formula; space group; functional; calculated E_g [eV]
potassium iridium boride KIr4B4; P42/n, No. 86; r²SCAN; 0.00